β-Sn<sub>3</sub>N<sub>4</sub> in P6<sub>3</sub>/m by PET-OMat-S (machine-learned potential) => volume of the conventional unit cell (Z = 2) 239.9 Å³, volume per atom 17.14 Å³
Sr<sub>2</sub>Cu(PO<sub>4</sub>)<sub>2</sub> in C2/m by r²SCAN+U => volume of the conventional unit cell 369.7 Å³, number of formula units Z 2
Cs3RbBr3I in Amm2 by AM05 => volume of the conventional unit cell 799.1 Å³, number of atoms in the cell 16
vesignieite BaCu<sub>3</sub>V<sub>2</sub>O<sub>8</sub>(OH)<sub>2</sub> in C2/m by r²SCAN => volume of the conventional unit cell (36 atoms) 418.7 Å³